Computed values

formula & symmetry & functional & theoretical E_g^dir − E_g (optimally tuned hybrid) [eV] \\
\hline
rhombohedral NaSnBr3 & R3c, no. 161 & an optimally tuned hybrid (PBE-based, with a spin-orbit correction) & 0.02 \\